DFT results

Crystal  Symmetry  Theory  Remark  net magnetization [Bohr magnetons per atom]
rhombohedral K₃Mn₂O₈  R3̄m, rhombohedral  r2SCAN  -  0.1
rhombohedral LaLuTe₂  R3̄m, rhombohedral  r2SCAN+rVV10  -  0.0
C14 Laves phase NbFe₂  -  revTPSS  -  0.3
trigonal RhCu₂  P3̄m1, trigonal  vdW-DF-cx  -  0.0
Ba16YZr7O32  P4/mmm  r2SCAN0  the magnetic order is undecided  0.0
tetragonal MnCu₄Zn  P4/mmm, tetragonal  r2SCAN  -  0.0
orthorhombic Li₂ZnRhF₈  Cmmm, orthorhombic  r2SCAN  -  0.1
trigonal BaMn₂Bi₂  P3̄m1, trigonal  r2SCAN+rVV10  -  0.0